C21H14NOP (space group P21) was studied in r²SCAN+rVV10, where its V/N equals 10.3 Å³ per atom.
Within DFT-r2SCAN, BaCa2O3 (space group P-3m1) is found to have a Ba 5p PDOS per atom integrated over occupied states of 5.9, an occupied Ba 5p band center relative to the valence band maximum of -10.88 eV, an O 2p PDOS per atom integrated over occupied states of 5.4 and an occupied O 2p band center relative to the valence band maximum of -0.93 eV.